Computed values

formula  space group  theory  energy above the convex hull [meV per atom]  atomisation energy per atom [eV/atom]  ρ [g cm⁻³]  formation energy with SOC [eV/atom]
SrHfN2  I-42d  DFT (r2SCAN)  75  5.97  6.94  -1.542